Calculated properties

crystal & symmetry & theory & piezoelectric stress coefficient e_33 maximized over crystal orientation [C/m²] & max. longitudinal piezo coefficient d [pC/N] & largest shear component of the piezoelectric strain tensor [pC/N] & absolute hydrostatic piezoelectric constant d_h [pC/N] & effective g_33 along the optimum direction [mV m/N] & highest electromechanical coupling constant K² (thickness mode) [%] \\
\hline
Ca4ZnCoSi4O14 & P-4 & r2SCAN+U and HSE06 & 0.08 & 2.0 & 6.2 & 0.0 & 20.6 & 0.0 \\
tetragonal ordered CdTe0.2S0.8 & I-4m2, no. 119 & r2SCAN+rVV10 and r2SCAN & 0.29 & 6.6 & 11.7 & 0.0 & 75.9 & 1.1 \\
ZnSn2Se4 & C2 & r2SCAN+rVV10 and r2SCAN & 0.30 & 25.4 & 30.7 & 9.0 & 223 & 2.9 \\
cubic TiFeRuGe & F-43m, no. 216 & DFT (r2SCAN) & 0.11 & 0.4 & 0.8 & 0.0 & 0.9 & 0.0 \\
tetragonal AgMn2InTe4 & I-42m, no. 121 & r2SCAN+rVV10 and PBEsol+U & 0.06 & 1.8 & 3.8 & 0.0 & 19.0 & 0.1 \\
tetragonal GeS2 & I-42d, no. 122 & DFT (r2SCAN) & 0.06 & 2.3 & 12.3 & 0.0 & 32.2 & 0.1 \\
monoclinic BaSnS2 & Pm, no. 6 & r2SCAN+rVV10 and r2SCAN & 0.42 & 10.5 & 22.5 & 5.1 & 92.1 & 2.3 \\